DFT results

Within r2SCAN, ZrCo2Ag [P3] (remark: the magnetic order is undecided) is found to have a magnetic moment of 2.19 μB/formula unit.

Ti2Nb2W3Si4N13 [P3m1] was studied in PBEsol, where its magnetic moment equals 0.00 μB/formula unit.

trigonal ScAg2Sn [P3m1] was studied in r2SCAN, where its magnetic moment equals 0.00 μB/formula unit.

Ba3ReN3 [P63/m] was studied in r2SCAN, where its magnetic moment equals 0.00 μB/formula unit.

Within r2SCANh, orthorhombic SrNbO2N [Ima2] is found to have a magnetic moment of 0.00 μB/formula unit.

Within r2SCAN+rVV10, monoclinic Bi3Ga5O12 [C2/c] is found to have a magnetic moment of 0.00 μB/formula unit.

Within r2SCAN, tetragonal CaYAlO4 [I4mm] is found to have a magnetic moment of 0.00 μB/formula unit.

Within PBE+U, monoclinic Gd2Os2GaB2 [C2/c] (remark: another spin order may be lower) is found to have a magnetic moment of 14.32 μB/formula unit.

trigonal AgCrSe2 [P-3m1] was studied in r2SCAN, where its magnetic moment equals 3.0 μB/formula unit.

monoclinic Ca7AgZn8O16 [Pm] was studied in r2SCANh, where its magnetic moment equals 0.00 μB/formula unit.

Within AM05, Fe2RuZn3 [P4/mmm] (remark: another spin order may be lower) is found to have a magnetic moment of 5.21 μB/formula unit.

Within r2SCAN+U, monoclinic KVTcO5 [P21/m] is found to have a magnetic moment of 1.00 μB/formula unit.

rhombohedral InVO3 [R3c] was studied in LDA, where its magnetic moment equals 1.97 μB/formula unit.

trigonal Mg2Al2S5 [P-3m1] was studied in r2SCAN+rVV10, where its magnetic moment equals 0.00 μB/formula unit.

triclinic Ag2HgSnTe2Se2 [P1] was studied in HSE06+D3, where its magnetic moment equals 0.00 μB/formula unit.

CsRbSr2F6 [R3] was studied in r2SCAN, where its magnetic moment equals 0.00 μB/formula unit.